We ran PBEsol on Ba2ScTaO6 (space group P4/mmm) (-1% uniaxial strain along [001]) and found that its mean lateral strain ε_lat is 0.203 %. When Rh2CuAl3 (space group P-3m1) is calculated with PBEsol, the lowest optical phonon frequency at Γ (imaginary shown as negative) is 108.5 1/cm. When the (110) surface of W5As4 (space group I4/m) (20.3 Å film) is calculated with optPBE-vdW (remark: doubtful: it includes the strain energy of another functional's geometry), the E_surf is 1.07 J m⁻². When HfS3 (space group P2_1/m) is calculated with r2SCAN+rVV10, the χ (monolayer) is 4.78 eV, the monolayer thickness between outermost atomic centers is 5.87 angstrom, the monolayer strain on release from the crystal is 0.0 %, the interlayer d-spacing of the bulk is 8.91 angstrom and the minimum interatomic separation between neighbouring layers is 3.63 angstrom. When Y5Bi3S (space group P6_3/mcm) is calculated with r2SCAN+rVV10, the resistivity × MFP, worst axis is 48.6 ×10⁻¹⁶ Ω m². We ran r2SCAN with HSE06 band edges on Cr on Ti's site in K2TiO3 (space group Cmcm) (in the growth that favours it most) and found that its defect formation energy E^f for a mid-gap Fermi level is 0.21 eV. We ran r²SCAN on Sc2TiNi4Ge4 (space group Immm) and found that its N(E_F) is 0.59 per eV per atom. We ran r²SCAN on TaPd2Ag (space group P4/mmm) and found that its Fermi-level density of states g(E_F) in the presence of SOC is 0.54 per eV per atom. We ran r²SCAN on Nb5Ru6Ge (space group Immm) and found that its formation energy from the elements is -0.33 eV/atom. We ran r2SCAN with HSE06 band edges on HfGe on 4H-SiC(000-1) (remark: this method failed its lab check) and found that its E_c − E_F at the interface is 1.12 eV and its E_F − E_v at the interface is 2.01 eV. We ran r²SCAN on SrCa2O3 (space group P-3m1) and found that its bulk modulus B_0 is 108 GPa. When Ca3PN(110) [Pm-3m] on AlTaO4(010) [Pbcn] is calculated with r2SCAN+rVV10 with HSE06 band edges, the valence-band offset (Ca3PN minus AlTaO4) is 3.72 eV and the conduction-band offset (Ca3PN minus AlTaO4) is 0.36 eV.